First-principles data

PbCdCu₂S₃Te (Cm) by DFT-LDA (remark: doubtful: it includes the strain energy of another functional's geometry) => formation energy -0.3 eV/atom
SnSrNa₂Se₄ (I4̄2m) by LAK (remark: doubtful: it includes the strain energy of another functional's geometry) => formation energy -1.2 eV/atom
Mn(O₂)(OH)₂·4H₂O (C2/c) by HSE06+D3 => computed band gap 3.0 eV
ZnRb₄Sb₂ (R3̄m), T = 300 K by r2SCAN+rVV10 => frequency below which heat is carried in 100 nm grains (50%) 26 cm-1, frequency below which heat is carried in 100 nm grains (90%) 58 cm-1
ordered Sr₀.₅Ca₀.₅Bi₃ (P4/mmm) by r2SCAN+rVV10 => bulk modulus 50 GPa
CuAlPt₂W₂ (P2₁/m), under biaxial strain of -2% in the (001) plane by r2SCAN meta-GGA => lattice constant a 5.354 Å, lattice constant b 2.692 Å, lattice constant c 12.01 Å, density 16.28 g/cm³, mean distance to the nearest neighbour 2.628 Å, shortest distance from W to its first shell of neighbours 2.674 Å
Nb₂Ta₃B₆(061) slab (Cmmm) by r2SCAN meta-GGA => surface energy 3.4 J/m2
GdLi₈O₆ (R3̄) by r2SCAN meta-GGA => mean Bader basin volume (Li) 3.0 Å³, mean Bader basin volume (Gd) 13.8 Å³, mean Bader basin volume (O) 17.6 Å³
Sn₄Ni₄Sr₃ (I4̄3m) by r2SCAN meta-GGA => states at Fermi level with spin-orbit coupling 0.26 per eV per atom
Al₉Y₂Ca (R3̄m) by SevenNet-l3i5 (machine-learned potential) => elastic constant C44 16.50 GPa, Poisson's ratio (Hill average) 0.368, longitudinal speed of sound in a polycrystal 5.411 km/s, transverse speed of sound in a polycrystal 2.472 km/s, elastic Debye temperature 304.5 K
CdPrCsTe₃ (Cmcm) by DFT (PBEsol) => net magnetic moment 0.3 μB/atom
InRuCoHf (F4̄3m) by r2SCAN meta-GGA => wavelength (dip in reflectance) 470 nm, reflectance (dip in reflectance) 37 %
Zr₃MgN₄ (Pm3̄m) by r2SCAN meta-GGA => bulk modulus 244 GPa
FeMgF₆ (R3̄) by r2SCAN+rVV10 => volume 11 Å³/atom
PuRbF₅ (P1̄) by r2SCAN+U => field gradient Vzz (Rb) 3.03 ×10²¹ V/m², field gradient's asymmetry (Rb) 0.95, quadrupole coupling size (Rb) 9.79 MHz, highest NQR line (Rb) 5.59 MHz
CuSr₂O₂I (R3̄m), under biaxial strain of -0.8% in the (0001) plane by WC => energy relative to the unstrained cell 0.958 meV/atom, mean in-plane stress, positive in tension -0.834 GPa
BiRh₄Y (F4̄3m) by r2SCAN meta-GGA => nearest neighbours (Rh–Rh) 2.64 Å, nearest neighbours (Rh–Bi) 3.11 Å, nearest neighbours (Y–Rh) 3.11 Å
Be₅Ir (F4̄3m) by r2SCAN meta-GGA => colour CIELAB (L*) 58, colour CIELAB (a*) -12, colour CIELAB (b*) -12, colour CIELAB (C*) 17
RhMgF₆ (R3̄) by r2SCAN meta-GGA => electron density of states mass 4.0 m_e, effective density of conduction states at 300 K 2e+20 per cm³, distance to the next conduction band of its spin 2.61 eV, distance to the conduction bottom of the other spin 2.26 eV, hole mass 11 m_e, hole density of states mass 16 m_e
double perovskite OsInSr₂O₆ by r2SCAN meta-GGA => mean electron effective mass 2.70 m_e
4H-SiC channel with an amorphous Sr₂Y₂O₅ dielectric by dielectric-dependent PBE0 (remark: a learned potential made the glass) => computed insulator gap 5.107 eV
GaCo₂Mn₄Si (P4̄m2), under biaxial strain of +1.2% in the (001) plane by r2SCAN meta-GGA (remark: doubtful: the run may have ended in a false, metastable or unconverged electronic or spin state) => density of states within about 0.2 eV of the Fermi level 0.924 states/eV per atom, spin polarisation near the Fermi level -46.26 %, largest spin moment on one atom 3.032 μB
C14 Co₂Ta, Sn_Co center (site 2 of 2), substituted fraction x = 1/24 by PET-OMat-S (machine-learned potential) => substitution energy 1.0 eV
UO2(OH)2 (Cmce) by r2SCAN+rVV10 shifted to the HSE06 gap => refractive index at long wavelengths 1.94, electronic permittivity 3.77, refractive index at 589 nm 1.98, birefringence at long wavelengths 0.185, birefringence at 589 nm 0.175, Abbe number 31; vs measured: UO2(OH)2 (β, Pbca): refractive index 1.735 (at 589 nm, least principal value)
Rh₄Fe₃ (I4/mmm) by r2SCAN meta-GGA => states at the Fermi level 0.52 per eV per atom
AgNa₂CsO₂ (Fmmm) by DD-RSH-CAM => median energy of the optical transitions 8.226 eV
NbRb₃Po₄ (I4̄3m) by r2SCAN+rVV10 => field gradient's asymmetry (Po) 0.00
Pt₄Ti₂HfSb₄(001) slab (I4̄2m), top layer half a layer of Pt, then HfSb₂, from the bulk band edges by HSE06 hybrid DFT => surface ionization energy 5.1 eV
baghdadite (ZrCa₃Si₂O₉) by r2SCAN0 => lattice constant a 7.345 Å, lattice constant b 10.134 Å, lattice constant c 10.391 Å, cell angle β 91.11 degrees
UGeSe (I4/mmm), +0.5% uniaxial strain parallel to [001] by HISS => net magnetic moment 0.8 μB/atom
Fe₅YP₃(100) slab (Pnma) by r2SCAN meta-GGA => surface energy 1.7 J/m2
Zr₂HfCaN₄ (Imma) by r2SCAN meta-GGA => states at Fermi level with spin-orbit coupling 0.22 per eV per atom, cohesive energy with spin-orbit coupling 6.65 eV/atom